Computed values

Crystal, Space group, Case, Functional, Calculated band gap [eV]
Ga2Al2ScN5, I-4m2, -1% biaxial strain in the (001) plane, HSE06, 3.65